- CTa3 (space group P-1): r2SCAN meta-GGA unit cell volume (Z = 12) 718.6 Å³
- Ta2WSi6 (space group C222): DFT (PBEsol) unit cell volume 251.7 Å³, number of atoms in the cell 18
- Li2NbO6Ta (space group R-3): DFT (PBE) unit cell volume (hexagonal axes) 325.6 Å³, number of formula units Z 3
- TaW7 (space group Im-3m): r2SCAN meta-GGA unit cell volume 257.4 Å³, number of formula units Z 2, volume per atom 16.09 Å³
- Ba2Fe13Y8 (space group P-3m1): r2SCAN meta-GGA unit cell volume (Z = 1) 533.1 Å³
- Ca2Na3S6Sb (space group C2/m): r2SCAN meta-GGA unit cell volume (24 atoms) 540.0 Å³
- AlInS3Zn (space group R3m): r2SCAN meta-GGA unit cell volume (hexagonal axes, 18 atoms) 365.6 Å³, volume per atom 20.31 Å³
- Mn2NiS2Se (space group P3m1): DFT (PBEsol) (remark: doubtful) unit cell volume 90.40 Å³, number of formula units Z 1, volume per atom 15.07 Å³
- F8GaNb (space group Cmmm): rev-vdW-DF2 (remark: doubtful: two programs disagree under rev-vdW-DF2) unit cell volume (Z = 2) 255.1 Å³
- scheelite-type CrO4Sr: r²SCAN+rVV10 unit cell volume 326.6 Å³, number of formula units Z 4
- HfO2 (space group P42/nmc): DFT-LDA unit cell volume 63.53 Å³, number of atoms in the cell 6
- Ge2Si2TiV (space group C2): optB88-vdW unit cell volume (Z = 2) 178.6 Å³
- AsFe2IZr2 (space group R3m): DFT (PBE) unit cell volume (hexagonal axes) 321.7 Å³, number of atoms in the cell 18, volume per atom 17.87 Å³
- AgAl4NiRu2 (space group R-3m): DFT (PBE) unit cell volume (hexagonal axes, 24 atoms) 331.0 Å³
- o-PSi: PET-MAD (a learned potential that was trained on r²SCAN), at its own relaxed structure and not DFT's unit cell volume 1031 Å³, number of atoms in the cell 48
- Ca4O19Ta6 (space group I23): r2SCAN meta-GGA unit cell volume (58 atoms) 793.4 Å³